We ran r2SCAN0 on YInO3 [P63cm, No. 185] and found that its unit cell volume (Z = 6) is 413.1 Å³. We ran HSE06 on MoO2 [Fm-3m, No. 225] and found that its cell volume V is 117.3 Å³ and its number of atoms in the cell is 12. When SnSiGe2O8 [P-1, No. 2] is calculated with MACE-MPA-0+D3(BJ) (machine-learned potential), the volume of the unit cell is 108.7 Å³, the number of atoms in the cell is 12 and the volume per atom is 9.061 Å³. When Zn3Cd3STe5 [Pmmm, No. 47] is calculated with MACE-MPA-0 (machine-learned potential), the volume of the conventional unit cell (Z = 1) is 304.5 Å³. We ran PBE on Mo3Cr3Si2 [R32, No. 155] and found that its cell volume (hexagonal axes, 24 atoms) is 316.5 Å³. When LiScNiSn [F-43m, No. 216] is calculated with rVV10, the unit cell volume (16 atoms) is 256.2 Å³. When Pt4SO3 [I-42m, No. 121] is calculated with PBEsol, the unit-cell volume is 223.2 Å³, the number of atoms in the cell is 16 and the volume per atom is 13.95 Å³. When ZrNb2 [P-6m2, No. 187] is calculated with PET-OMAD-S (machine-learned potential), the unit cell volume is 56.76 Å³ and the number of formula units Z is 1. When rhombohedral Bi2Te3 is calculated with r2SCAN+rVV10, the unit cell volume (hexagonal axes) is 528.3 Å³ and the number of atoms in the cell is 15. We ran r²SCAN on KEr(SO4)2 [P21/c, No. 14] and found that its unit-cell volume (48 atoms) is 627.8 Å³. When Sc2SbTe [R-3m, No. 166] is calculated with AM05, the conventional cell volume (hexagonal axes) is 294.8 Å³ and the number of formula units Z is 3. When LiPd6In2B [Fm-3m, No. 225] is calculated with r²SCAN, the cell volume V is 611.2 Å³ and the number of atoms in the cell is 40. We ran PBEsol on MgHg2ZnTe4 [Pmm2, No. 25] and found that its unit cell volume is 260.0 Å³ and its number of formula units Z is 1. When Zr3Fe2Pd2As4 [Pm, No. 6] is calculated with r²SCAN, the unit cell volume (11 atoms) is 193.7 Å³. We ran PBEsol on CuHfTiBi3 [Pmm2, No. 25] and found that its cell volume (6 atoms) is 131.3 Å³ and its volume per atom is 21.88 Å³. We ran r2SCAN+rVV10 on CdIn3SnP5 [C2221] and found that its unit cell volume is 1015 Å³, its number of atoms in the cell is 40 and its volume per atom is 25.37 Å³.